{"compound": "ThLa3O5N", "space_group": "P-3m1", "method": "hybrid DFT (HSE06)", "unit cell volume (20 atoms) [Å³]": 325.8}
{"compound": "vanadium sesquioxide", "space_group": "Pnma", "method": "DFT-PBE", "cell volume V [Å³]": 188.9, "number of atoms in the cell": 20}
{"compound": "rhombohedral barium titanate", "method": "PET-OMat-S+D3(BJ) (machine-learned potential)", "unit cell volume (hexagonal axes) [Å³]": 197.2, "number of atoms in the cell": 15, "volume per atom [Å³]": 13.15}
{"compound": "SiGe", "space_group": "Pm", "method": "GFN1-xTB (tight binding)", "conventional cell volume [Å³]": 369.9, "number of formula units Z": 8, "volume per atom [Å³]": 23.12}
{"compound": "Al4P3Sb", "space_group": "Amm2", "method": "GFN1-xTB (tight binding)", "volume of the unit cell [Å³]": 353.2, "number of formula units Z": 2}
{"compound": "CsSi21As3", "space_group": "P-31m", "method": "DFT (r2SCAN)", "conventional cell volume (50 atoms) [Å³]": 1112, "volume per atom [Å³]": 22.24}
{"compound": "Cu3Au-type SnPd3", "method": "revPBE+D3", "unit cell volume [Å³]": 62.12, "number of formula units Z": 1}
{"compound": "Hf5InN4", "space_group": "C2/m", "method": "PET-MAD-S 1.6 (machine-learned potential)", "unit cell volume [Å³]": 285.7, "number of formula units Z": 2}